Simulation summary

nickel rhodium zinc nitride Ni2RhZnN (space group P4/mmm, #123) by r2SCAN meta-GGA → 3d-projected local density of states at the Fermi level per eV per nickel atom 0.88, 4d-projected local density of states at the Fermi level per eV per rhodium atom 1.09, 3d-projected local density of states at the Fermi level per eV per zinc atom 0.003, 2p-projected local density of states at the Fermi level per eV per nitrogen atom 0.53
Nb-Co-In compound NbCo4In (space group F-43m, #216) by r2SCAN meta-GGA → 4d-projected local density of states at the Fermi level per eV per niobium atom 0.36, 3d-projected local density of states at the Fermi level per eV per cobalt atom 1.27, 5s-projected local density of states at the Fermi level per eV per indium atom 0.011, 5p-projected local density of states at the Fermi level per eV per indium atom 0.091